DFT results

Compound	Space group	Functional	Result
Ag2NiTi2Se6	P-31m	DFT-r2SCAN	m*_DOS (electrons) 3.6 m_e; effective density of states in the conduction band at 300 K 1.7e+20 cm⁻³; separation between the lowest conduction band and the next one of the same spin 0.02 eV; effective mass (holes) 0.43 m_e; DOS effective mass m*_DOS (holes) 0.81 m_e; effective density of states in the valence band at 300 K 1.8e+19 cm⁻³
Pd2BiAs	P21/c	DFT-HSE06	computed band gap 0.00 eV